compound; symmetry; theory; result
Si17N21; #12; r2SCAN; "minimum interband spacing to the next-higher band over near-edge electron states 0.00 eV; minimum energy spacing between the highest and second-highest valence bands near the band edge 0.50 eV; energy separation between the CBM and the opposite-spin conduction band edge 0.00 eV; magnitude of the exchange splitting of the valence band edge 0.00 eV"
LaGa2I5; #11; r2SCAN+rVV10; "minimum interband spacing to the next-higher band over near-edge electron states 0.07 eV; minimum energy spacing between the highest and second-highest valence bands near the band edge 0.01 eV; energy separation between the CBM and the opposite-spin conduction band edge 0.00 eV; magnitude of the exchange splitting of the valence band edge 0.00 eV; mean in-plane effective mass of holes m_h* 0.37 m_0"
HfZrSeS5; #6; r2SCAN+rVV10; "minimum interband spacing to the next-higher band over near-edge electron states 0.55 eV; minimum energy spacing between the highest and second-highest valence bands near the band edge 0.37 eV; mean conduction-band effective mass parallel to the layers 0.18 m_0"